formula & symmetry & theory & result \\
\hline
YZn2Ge2 & Cmcm & r2SCAN meta-GGA & average QTAIM atomic volume of Y 15.5 Å3; average QTAIM atomic volume of Zn 14.7 Å3; average QTAIM atomic volume of Ge 23.5 Å3 \\
ScTaRh$_6$ & Fm$\bar{3}$m & r2SCAN meta-GGA & density of electronic states at ε$_F$ 0.58 per eV per atom \\